Computed values

r2SCAN+rVV10 run on C12H24MnN10O8 in P-1 finished: magnetic polarization J = 0.12 T
DFT (r2SCAN) run on Ba(BF4)3 in P63/m finished: magnetic polarization J = 0.047 T, spin polarization P at the Fermi energy = -100 %
DFT (r2SCAN) run on Sc2As in Pnma finished: magnetic polarization J = 0.19 T, spin polarization P at the Fermi energy = 8 %
DFT (r2SCAN) run on Ba8AgZn2 in C2/m finished: magnetic polarization J = 0.021 T, spin polarization P at the Fermi energy = -11 %